| crystal | space group | case | method | mean long-time local moment on cobalt in dynamical mean-field theory [μB] |
|---|---|---|---|---|
| monoclinic CoB₂O₄ | C2/c | kelvin: 600 | PBEsol+DMFT at 600 K | 2.9 |